When orthorhombic NaMg$_{2}$AlF$_{8}$ [Cmmm, orthorhombic] is calculated with HSE06, the calculated VBM–CBM gap is 9.28 eV.
We ran r²SCAN+rVV10 on Li2GeAt4 [C2/m] and found that its calculated VBM–CBM gap is 1.73 eV.
We ran r2SCAN on Sr2AuZn2 [Amm2] and found that its calculated VBM–CBM gap is 0.00 eV.
We ran r2SCAN on rhombohedral Ni$_{2}$Be$_{3}$Si [R$\bar{3}$m, rhombohedral] and found that its calculated VBM–CBM gap is 0.00 eV.